Q: What does r2SCAN with spin–orbit coupling give for negative charge carriers (e⁻) in Ga1 Li1 O6 Si2 (space group C2/c)?
A: The Seebeck coefficient S at T = 300 K and doping concentration 1e+18 cm⁻³ is -393 uV/K, the Seebeck coefficient S at T = 300 K and doping concentration 1e+19 cm⁻³ is -203 uV/K and the Seebeck coefficient S at T = 300 K and doping concentration 1e+20 cm⁻³ is -63 uV/K.

Q: What does PET-OMat-S (machine-learned potential) give for Cd3 Mo1 N4 (space group Pmn21)?
A: The Hill shear modulus is 36.71 GPa, the isotropic Young's modulus in the Voigt–Reuss–Hill (VRH) scheme is 99.08 GPa, the ν (Hill average) is 0.349, the longitudinal wave velocity of the polycrystalline aggregate is 4.954 km s⁻¹, the transverse elastic wave velocity in the polycrystal is 2.383 km s⁻¹ and the Debye temperature from elastic wave velocities is 318.5 K.

Task: estimate the DFT (r2SCAN) result for Au2 Pd1 Sn2 (space group C2/c).
Answer: width of the hyperbolic region 0.00 eV and mean imaginary part of the interband dielectric function from 800 to 2500 nm 59

Task: estimate the r2SCAN+rVV10 with HSE06 band edges result for the LaNi2 (110)/AlAs (110) interface (remark: this method failed a lab check: a barrier's change between two metals on one substrate).
Answer: Schottky barrier Φ_n 0.86 eV and Schottky barrier Φ_p 1.12 eV

Q: What does DFT-PBEsol give for HfAgZn4 (space group P4/mmm)?
A: The elastic modulus C33 is 141.3 GPa, the elastic modulus C44 is 80.70 GPa, the isotropically averaged Drude plasma energy is 5.762 eV, the Drude plasma frequency for light polarized in the basal plane is 6.387 eV, the Drude plasma energy ħω_p along the c axis is 4.245 eV and the direction-averaged ρλ is 11.45 10⁻¹⁶ Ω m².

Q: What does DFT (r2SCAN) give for Ge3 Sr2 (space group Cmcm) (remark: elastically unstable)?
A: The stiffness coefficient c11 is 80.0 GPa, the stiffness coefficient c12 is 21.2 GPa, the stiffness coefficient c13 is 29.2 GPa, the stiffness coefficient c22 is 54.5 GPa, the stiffness coefficient c23 is 35.8 GPa and the stiffness coefficient c33 is 81.7 GPa.

Task: estimate the r2SCAN+rVV10 result for Rb3YPu2Se6 (space group C2/m).
Answer: effective hole mass parallel to b 40 m₀

Q: What does DFT (r2SCAN) give for Au3 Ga2 Pd3 (space group P-62m)?
A: The unit-cell parameter a is 6.994 Å and the c lattice constant is 2.992 Å.